Computed values

## graphite (carbon) [P63/mmc], strained +3.6% in shear between [11-20] and [0001]
LDA results
frequency of the lowest Γ-point optical mode (negative values denote imaginary frequencies): 43.30 cm⁻¹

## Rb3CoRh2Se6 [C2/m]
r2SCAN results
average Bader volume of Rb: 26.2 Å3
average Bader volume of Co: 11.2 Å3
average Bader volume of Rh: 16.6 Å3
average Bader volume of Se: 26.6 Å3